cubic LiTb3SnTe3 (Pm-3m), temperature: 300, doping: 20 / r2SCAN (remark: 4f levels left out) / complexity factor (n-type, 10²⁰ carriers/cm³, 300 K): 6.3 / p-type Fermi surface complexity factor Nv*K* at 10²⁰ cm⁻³ and 300 K: 2.7